* trigonal Cu5NiRh4 (P3m1): PBEsol+DMFT Sommerfeld coefficient γ 45.96 mJ/(mol K²)
* L12 Ru3Nb, -2.4% [110] uniaxial strain: PBEsol+DMFT Sommerfeld coefficient γ 12.264 mJ/(mol K²)
* tetragonal GaMnSi (I4/mmm), biaxial ε_∥ = -2%, (001) plane: PBEsol+DMFT Sommerfeld coefficient γ 6.060 mJ/(mol K²)
* cubic Ni3CrS4 (P-43m): PBEsol+DMFT Sommerfeld coefficient γ 36.616 mJ/(mol K²)
* tetragonal Ni2ZrSi2 (I4/mmm), biaxial ε_∥ = +1%, (001) plane: PBEsol+DMFT Sommerfeld coefficient γ 6.255 mJ/(mol K²)
* orthorhombic InAu2Co (Pmmm): PBEsol+DMFT Sommerfeld coefficient γ 14.540 mJ/(mol K²)
* orthorhombic Al4AuRhY2 (Amm2): PBEsol+DMFT Sommerfeld coefficient γ 7.864 mJ/(mol K²)
* trigonal TiSn2Te6 (P-3m1): PBEsol+DMFT Sommerfeld coefficient γ 8.541 mJ/(mol K²)
* rhombohedral CuPrO3 (R-3c): PBEsol+DMFT Sommerfeld coefficient γ 4.235 mJ/(mol K²)
* Ta2TiCr3P3 (Amm2): PBEsol+DMFT Sommerfeld coefficient γ 11.106 mJ/(mol K²)
* rhombohedral NiPt (R-3m), keeping the CuNi lattice: PBEsol+DMFT Sommerfeld coefficient γ 12.864 mJ/(mol K²) [measured: unstrained Pt0.5Ni0.5 (alloy, disordered fcc, Fm-3m): Sommerfeld coefficient 12.81 mJ/(mol K²) (polycrystal, disordered, low-temperature specific heat)]
* orthorhombic Ni5Pt7 (Pmm2), biaxial ε_∥ = +1%, (010) plane: PBEsol+DMFT Sommerfeld coefficient γ 97.10 mJ/(mol K²)
* tetragonal Sn2Cr (I4/mcm): PBEsol+DMFT Sommerfeld coefficient γ 14.568 mJ/(mol K²)
* ScTi2InN (P4/mmm): PBEsol+DMFT Sommerfeld coefficient γ 15.395 mJ/(mol K²)
* trigonal MoZrSe3Te (P3m1), +1.5% shear deformation between [1-100] and [0001]: PBEsol+DMFT Sommerfeld coefficient γ 5.082 mJ/(mol K²)
* Ni2AuGa (P4/mmm): PBEsol+DMFT Sommerfeld coefficient γ 3.732 mJ/(mol K²)
* orthorhombic CuCo (Amm2): PBEsol+DMFT Sommerfeld coefficient γ 41.96 mJ/(mol K²)
* Ti5FeZn4 (P4/mmm): PBEsol+DMFT Sommerfeld coefficient γ 22.28 mJ/(mol K²)
* cubic Ni5Nb (F-43m), P = 6 GPa: PBEsol+DMFT Sommerfeld coefficient γ 15.822 mJ/(mol K²)
* rhombohedral molybdenum triboride (MoB3) (R-3m): PBEsol+DMFT Sommerfeld coefficient γ 2.876 mJ/(mol K²)
* cubic TiW3 (Pm-3n): PBEsol+DMFT Sommerfeld coefficient γ 12.048 mJ/(mol K²)
* trigonal InVHfN (P-3m1): PBEsol+DMFT Sommerfeld coefficient γ 5.372 mJ/(mol K²)
* Ta3Mo2Fe (P4/mmm): PBEsol+DMFT Sommerfeld coefficient γ 16.680 mJ/(mol K²)
* tetragonal NiAgP (I4/mmm): PBEsol+DMFT Sommerfeld coefficient γ 5.427 mJ/(mol K²)